Al2HgCsI8 (P-3) / r²SCAN+rVV10 / E_form: -0.83 eV atom⁻¹
WC-type VN (P-6m2) / r²SCAN / modulus of rigidity (G): 279 GPa / elastic modulus: 664 GPa; vs measured: VN (Fm-3m): shear modulus = 159 GPa (isotropic average); VN (NaCl type, Fm-3m): Young's modulus = 357 GPa
triclinic H3BO3 / r²SCAN+rVV10 / ∂Eg/∂p: 149 meV/GPa / calculated volume deformation potential of the band gap aV: -2.15 eV / calculated hydrostatic deformation potential of the lowest direct gap (dE/d ln V): -1.73 eV / bulk modulus under hydrostatic loading: 14.4 GPa
SnCu3Br2F6 (C2/m) / r²SCAN / net spin moment with SOC: 0.99 μB per formula unit